Computed values

SeS [P1] was studied in r2SCAN+rVV10, where its C44 equals 14.5 GPa, its C55 equals 17.9 GPa, its C66 equals 6.0 GPa, its C14 equals 6.3 GPa, its C15 equals -0.6 GPa and its C16 equals -0.7 GPa. Within r2SCAN with HSE06 band edges, the H interstitial ($\mathrm{H_{i}}$) in dibismuth trimolybdenum dodecaoxide [P2$_1$/c] (Δμ at the growth limit of lowest defect ΔH$_f$) is found to have a formation energy at the VBM for charge state +1 of -2.02 eV, a formation energy at the VBM for charge state 0 of 0.84 eV and a formation energy at the VBM for charge state -1 of 4.74 eV. NbMn$_2$Co$_3$ [Cmmm] was studied in DFT-r2SCAN, where its density of states at the Fermi level equals 0.36 per eV per atom. niobia [P2$_1$/m] was studied in r2SCAN+rVV10, where its 4d orbital population per Nb atom (occupied states) equals 2.5, its occupied Nb 4d band centre relative to the VBM equals -3.35 eV, its 2p orbital population per O atom (occupied states) equals 4.8 and its occupied O 2p band centre relative to the VBM equals -2.18 eV. Within r2SCAN+SOC, Ag2CdSiSe2S2 [C2] (remark: The undoped crystal's own electrons and holes change the coefficient by 10 μV/K or more up to 10¹⁸ per cm³ at 900 K, and the second set's often at heavier doping and lower temperature too. Those values hang on the gap, and on giving electrons and holes the same relaxation time. r2SCAN usually makes a gap too narrow. HSE06 gives these bands a gap of 1.70 eV) is found to have an electrical conductivity per relaxation time σ/τ of the undoped material in its most conductive direction at 600 K of 0.00018 ×10¹⁸ per Ω m s, an electrical conductivity per relaxation time σ/τ of the undoped material in its most conductive direction at 900 K of 0.011 ×10¹⁸ per Ω m s, an undoped electrical conductivity over relaxation time along the second principal axis at 600 K of 0.00017 ×10¹⁸ per Ω m s, an undoped electrical conductivity over relaxation time along the second principal axis at 900 K of 0.011 ×10¹⁸ per Ω m s, an undoped conductivity-to-relaxation-time ratio in the third most conductive principal direction at 600 K of 0.00012 ×10¹⁸ per Ω m s and an undoped conductivity-to-relaxation-time ratio in the third most conductive principal direction at 900 K of 0.0079 ×10¹⁸ per Ω m s. Within DFT-r2SCAN, Y6Mg5In [Cmmm] is found to have a shortest Y–Mg bond length of 3.25 Å and a shortest Y–In bond length of 3.28 Å. NiAlSi [F$\bar{4}$3m] (spin-orbit: if heavy) was studied in r2SCAN with the coupling to phonons, where its Sommerfeld constant from r2SCAN with any spin-orbit coupling correction included equals 3.18 mJ/(mol K²). Within DFT-r2SCAN, Cs$_2$AuCuTeSe [Cm] (superlattice with 1/1 periodicity) is found to have a CBM effective mass of 0.36 m0. Ni3CuZn2 [P4/mmm] was studied in DFT-r2SCAN, where its density of states at the Fermi level equals 0.38 per eV per atom. La5PtTe4 [I4/mmm] was studied in r2SCAN+rVV10, where its shortest La–Pt bond length equals 2.79 Å and its shortest La–Te bond length equals 3.23 Å. InGaPSb [Cc] was studied in DFT-PBEsol, where its mean atomic volume equals 26.6 Å3/atom. Within DFT-HSE06, Li$_2$Pd(SO$_4$)$_2$ [P$\bar{1}$] is found to have a calculated minimum direct energy gap of 3.68 eV and a calculated band gap in the presence of spin-orbit coupling of 3.64 eV. Within DFT-r2SCAN, Y$_3$InO$_6$ [R$\bar{3}$] is found to have an electron density-of-states effective mass of 0.47 m0, a N$_c$ at 300 K of 8.1e+18 cm⁻³, a spacing of the two lowest CBs of 1.20 eV, a hole eff. mass of 3.6 m0, a hole DOS effective mass of 11 m0 and an effective DOS N$_v$ (T = 300 K) of 9.2e+20 cm⁻³. YCu$_9$Si$_2$ [I4$_1$/amd] was studied in DFT-r2SCAN, where its lightness (L*) equals 79, its a* value equals 3, its b* value equals 3 and its CIELAB chroma equals 4. Within DFT-r2SCAN, Ag3HfF8 [Pm-3m] is found to have a density of states at the Fermi level of 0.70 per eV per atom. Within r2SCAN+SOC, C$_{13}$H$_{14}$N$_4$OS [P2$_1$] is found to have a r2SCAN-calculated gap including spin-orbit effects of 3.00 eV.